r2SCAN meta-GGA predicts that Li5OBr3 [Immm] has an average volume per atom of 16.5 Å3/atom. PET-OMat-S (machine-learned potential) gives the (001) surface of PdSbTe [P213] (10.0 Å film) an E_surf of 0.37 J m⁻². r2SCAN meta-GGA predicts that CsGaF4 [P4/mmm] has a ρ of 4.76 g/cm³, a formation energy with respect to competing phases of -8 meV atom⁻¹ and a cohesive energy (E_coh) of 4.20 eV atom⁻¹. LAK gives damiaoite (PtIn₂) a computed band gap of 0.00 eV.